Simulation summary

1. Mg$_{2}$Hg$_{2}$SeS$_{3}$ [Fmm2]: PBEsol+D3(BJ) volume of the unit cell 784.9 Å³, number of formula units Z 4
2. Sc3SiCP2N [Pm]: r²SCAN unit cell volume 125.7 Å³, number of atoms in the cell 8